YSi3N5 (P2_12_12_1, No. 19), Si_i defect / r²SCAN with HSE06 band edges / zero-phonon line for electron capture in charge state +2 2.63 eV / reorganization energy for electron capture by the q = +2 defect 0.93 eV / average vibrational quantum for electron capture by a centre of charge +2 67 meV / lower-bound Huang-Rhys factor for capture of an electron by the defect with charge +2 13.8 / classical energy barrier to non-radiative electron capture by the defect in charge state +2 0.78 eV / PL band maximum ħω_max for radiative capture of a CBM electron in charge state +2 1.70 eV
Mg4VO5 (R-3m), temperature: 300 / Boltzmann equation in r²SCAN+U (remark: without scattering by spins) / r2SCAN+U direction-averaged lattice thermal conductivity κ_L at 300 K 26.2 W m-1 K-1 / κ_lat along the lowest-conductivity axis (T = 300 K, BTE, r²SCAN+U) 17.91 W m-1 K-1 / lattice thermal conductivity anisotropy κ_max/κ_min at 300 K (r2SCAN+U, BTE) 1.70
spinel CuV2S4 / MS2 / spin moment per Cu atom 0.04 μB / spin moment per V atom 1.48 μB
SrNiSi3 (I4mm, No. 107) / r²SCAN / strontium 4d density of states at the Fermi energy per eV per strontium atom 0.15 / nickel 3d density of states at the Fermi energy per eV per nickel atom 0.32 / silicon 3p density of states at the Fermi energy per eV per silicon atom 0.26
FrK2Ag3Sb2 (R-3m, No. 166) / PET-MAD-S 1.6 (machine-learned potential) / C44 14.62 GPa / Voigt-Reuss-Hill Poisson ratio ν_VRH 0.280 / longitudinal sound speed in the polycrystalline material 2.524 km s⁻¹ / transverse acoustic velocity v_T in polycrystalline form 1.394 km s⁻¹ / θ_D from the mean sound velocity 143.1 K
Sc6P2Te3S (C2/m) / r²SCAN / DOS at the Fermi level 0.48 per eV per atom
ScMgNiRu (F-43m) / r²SCAN / colour parameter L* 76 / a* value 5 / CIELAB b* 8 / C*_ab 9
SrO2 (strontium dioxide) (I4/mmm, No. 139), compare: structure / BEEF-vdW / E_f (BEEF-vdW) -1.952 eV atom⁻¹ / BEEF-vdW ensemble standard deviation of the formation energy 0.280 eV atom⁻¹ / ensemble standard deviation of the energy relative to the lower-energy structure reported in its trial 8 meV/atom / ensemble fraction with E < E(lower structure reported in the trial) 0.00 %; vs experiment: formation enthalpy -641.42 kJ/mol, or -2.216 eV/atom (298 K)